Calculated properties

With GGA-PBEsol, we obtain for tetragonal Ca2CdSe2F2 in #115 (remark: doubtful: two programs disagree under PBEsol) a Δn (ne − no) of -0.218.